According to r²SCAN+rVV10, C₁₆H₁₂CuN₄O₄ (#15) has a Cu 3d orbital occupancy per atom of 9.3, an occupied Cu 3d band center relative to the valence band maximum of -2.42 eV, a C 2p orbital occupancy per atom of 2.6, an occupied C 2p band center relative to the valence band maximum of -5.62 eV, an O 2p orbital occupancy per atom of 4.7 and an occupied O 2p band center relative to the valence band maximum of -4.44 eV.

At the r2SCAN meta-GGA level, BaMgAlGe₂ (#119) shows a Ge 4p orbital occupancy per atom of 3.6 and a band center ε_4p − E_F of occupied Ge states of -2.35 eV.

At the r2SCAN meta-GGA level, La₂GdMg₃Pt₂Au (#38) shows a Gd 4f orbital occupancy per atom of 7.1, a band center ε_4f − E_F of occupied Gd states of -5.61 eV, a Pt 5d orbital occupancy per atom of 9.0, a band center ε_5d − E_F of occupied Pt states of -3.44 eV, an Au 5d orbital occupancy per atom of 9.7 and a band center ε_5d − E_F of occupied Au states of -5.21 eV.

At the r2SCAN meta-GGA level, Ca2ScInO5 (Cmc21) shows a Sc 3d orbital occupancy per atom of 1.3, an occupied Sc 3d band center relative to the valence band maximum of -2.28 eV, an In 5s orbital occupancy per atom of 0.6, an occupied In 5s band center relative to the valence band maximum of -4.59 eV, an In 5p orbital occupancy per atom of 0.8 and an occupied In 5p band center relative to the valence band maximum of -2.71 eV.

According to r2SCAN meta-GGA, DyPt₈P₂ (#12) has a Dy 5d orbital occupancy per atom of 2.0, a band center ε_5d − E_F of occupied Dy states of -3.55 eV, a Pt 5d orbital occupancy per atom of 8.9, a band center ε_5d − E_F of occupied Pt states of -3.64 eV, a P 3p orbital occupancy per atom of 3.4 and a band center ε_3p − E_F of occupied P states of -6.34 eV.

At the r2SCAN meta-GGA level, BiCuSCl2 (Cmcm) shows a Bi 6s orbital occupancy per atom of 1.9, an occupied Bi 6s band center relative to the valence band maximum of -11.06 eV, a Bi 6p orbital occupancy per atom of 2.0, a Cu 3d orbital occupancy per atom of 9.8, an occupied Cu 3d band center relative to the valence band maximum of -1.22 eV and a S 3p orbital occupancy per atom of 4.7.

At the r2SCAN meta-GGA level, CuCo₅S₈ (#216) shows a Cu 3d orbital occupancy per atom of 9.6, a band center ε_3d − E_F of occupied Cu states of -2.64 eV, a Co 3d orbital occupancy per atom of 7.6, a band center ε_3d − E_F of occupied Co states of -2.01 eV, a S 3p orbital occupancy per atom of 4.6 and a band center ε_3p − E_F of occupied S states of -4.08 eV.

According to r²SCAN+rVV10, C₁₀H₁₅LiO₂S (#2) has a S 3p orbital occupancy per atom of 3.8 and an occupied S 3p band center relative to the valence band maximum of -2.87 eV.

At the r2SCAN meta-GGA level, Y3RhIr2Zn2Sn (Amm2) shows a Zn 3d orbital occupancy per atom of 10, a band center ε_3d − E_F of occupied Zn states of -7.16 eV, a Sn 5s orbital occupancy per atom of 1.4, a band center ε_5s − E_F of occupied Sn states of -8.17 eV, a Sn 5p orbital occupancy per atom of 2.8 and a band center ε_5p − E_F of occupied Sn states of -3.44 eV.

At the r²SCAN+rVV10 level, Fr₂CdS₂ (#72) shows a Cd 4d orbital occupancy per atom of 10, an occupied Cd 4d band center relative to the valence band maximum of -7.35 eV, a S 3p orbital occupancy per atom of 5.3 and an occupied S 3p band center relative to the valence band maximum of -0.97 eV.

According to r2SCAN meta-GGA, Y₂AuGa₃ (#69) has an Y 4d orbital occupancy per atom of 2.0, a band center ε_4d − E_F of occupied Y states of -2.48 eV, an Au 5d orbital occupancy per atom of 9.5, a band center ε_5d − E_F of occupied Au states of -5.31 eV, a Ga 4s orbital occupancy per atom of 1.1 and a band center ε_4s − E_F of occupied Ga states of -7.07 eV.

At the r²SCAN+rVV10 level, C9H4CoN2O4 (P21/c) shows a N 2p orbital occupancy per atom of 3.5, an occupied N 2p band center relative to the valence band maximum of -5.84 eV, a H 1s orbital occupancy per atom of 0.6 and an occupied H 1s band center relative to the valence band maximum of -7.24 eV.

At the r²SCAN+rVV10 level, Pt(NH3)4Cl2·4NH3 (P21/c) shows a Pt 5d orbital occupancy per atom of 8.6, an occupied Pt 5d band center relative to the valence band maximum of -0.74 eV, a N 2p orbital occupancy per atom of 4.3, an occupied N 2p band center relative to the valence band maximum of -5.06 eV, a H 1s orbital occupancy per atom of 0.5 and an occupied H 1s band center relative to the valence band maximum of -6.37 eV.

At the r2SCAN meta-GGA level, Ni₂₁Ga₂B₆ (#225) shows a Ni 3d orbital occupancy per atom of 8.8, a band center ε_3d − E_F of occupied Ni states of -2.17 eV, a Ga 4s orbital occupancy per atom of 1.3, a band center ε_4s − E_F of occupied Ga states of -7.53 eV, a Ga 4p orbital occupancy per atom of 2.6 and a band center ε_4p − E_F of occupied Ga states of -4.03 eV.

At the r²SCAN+rVV10 level, BiPt₂Se₃ (#164) shows a Se 4p orbital occupancy per atom of 4.3 and a band center ε_4p − E_F of occupied Se states of -4.19 eV.

According to r2SCAN meta-GGA, CaAg₄ZnIn₂ (#166) has an In 5p orbital occupancy per atom of 2.9 and a band center ε_5p − E_F of occupied In states of -2.67 eV.

At the r2SCAN meta-GGA level, Cu₃SnP₇ (#11) shows a Cu 3d orbital occupancy per atom of 9.7, an occupied Cu 3d band center relative to the valence band maximum of -3.05 eV, a Sn 5s orbital occupancy per atom of 1.5, an occupied Sn 5s band center relative to the valence band maximum of -7.49 eV, a Sn 5p orbital occupancy per atom of 2.5 and an occupied Sn 5p band center relative to the valence band maximum of -3.82 eV.

According to r2SCAN meta-GGA, L21 ScNi₂Al has a Sc 3d orbital occupancy per atom of 2.0, a band center ε_3d − E_F of occupied Sc states of -2.55 eV, a Ni 3d orbital occupancy per atom of 8.9, a band center ε_3d − E_F of occupied Ni states of -2.11 eV, an Al 3p orbital occupancy per atom of 2.6 and a band center ε_3p − E_F of occupied Al states of -3.16 eV.

According to r²SCAN+rVV10, HfGeTe4 (Cmc21) has a Te 5p orbital occupancy per atom of 4.2 and an occupied Te 5p band center relative to the valence band maximum of -2.94 eV.

At the r2SCAN meta-GGA level, BaInTaO₅ (#15) shows a Ba 5p orbital occupancy per atom of 5.9, an occupied Ba 5p band center relative to the valence band maximum of -10.25 eV, an In 5s orbital occupancy per atom of 0.5, an occupied In 5s band center relative to the valence band maximum of -4.92 eV, an In 5p orbital occupancy per atom of 0.8 and an occupied In 5p band center relative to the valence band maximum of -2.93 eV.

At the r²SCAN+rVV10 level, PrPdSb₂ (#129) shows a Pr 5d orbital occupancy per atom of 2.3, a band center ε_5d − E_F of occupied Pr states of -2.48 eV, a Pd 4d orbital occupancy per atom of 9.4, a band center ε_4d − E_F of occupied Pd states of -3.24 eV, a Sb 5s orbital occupancy per atom of 1.6 and a band center ε_5s − E_F of occupied Sb states of -9.48 eV.

According to r2SCAN meta-GGA, Mn₃Te₄ (#12) has a Mn 3d orbital occupancy per atom of 5.4, a band center ε_3d − E_F of occupied Mn states of -3.80 eV, a Te 5s orbital occupancy per atom of 1.9, a band center ε_5s − E_F of occupied Te states of -11.43 eV, a Te 5p orbital occupancy per atom of 4.7 and a band center ε_5p − E_F of occupied Te states of -3.00 eV.

At the r2SCAN meta-GGA level, NbV2As3 (Pmc21) shows an As 4p orbital occupancy per atom of 3.7 and a band center ε_4p − E_F of occupied As states of -3.70 eV.

According to r²SCAN+U, BaAg₂NiF₆ (#14) has a F 2p orbital occupancy per atom of 5.8 and an occupied F 2p band center relative to the valence band maximum of -3.51 eV.